tetragonal Rh₂PdAuNi₄Ge₄ [I4mm] by r2SCAN -> unit-cell volume 322.4 Å³, number of formula units Z 2, volume per atom 13.43 Å³
GdPd2Au2 [Cmmm] by r2SCAN -> unit cell volume 360.6 Å³, number of atoms in the cell 20